Simulation summary

## Nb<sub>5</sub>Hf<sub>11</sub>N<sub>16</sub> (I4mm)
r2SCAN results
net moment: 0.00 μB/formula unit

## MnNiBiTlO<sub>6</sub> (Pc)
r2SCAN results
net moment: 5.0 μB/formula unit

## TiPd3Zn2 (P4/mmm)
LDA results
net moment: 0.00 μB/formula unit

## Cs3AgAuI5 (Cc)
r2SCAN results
net moment: 0.00 μB/formula unit

## Ce<sub>4</sub>Li<sub>6</sub>F<sub>19</sub> (I23)
r2SCAN+U results
net moment: 3.00 μB/formula unit

## VFeCoSi (F-43m)
LDA results
net moment: 1.85 μB/formula unit

## La6InSb (P4/mmm)
r2SCAN results
net moment: 1.07 μB/formula unit

## Cu<sub>2</sub>VYTe<sub>4</sub> (P2/m)
optPBE-vdW results
remark: another spin order may be lower
net moment: 2.13 μB/formula unit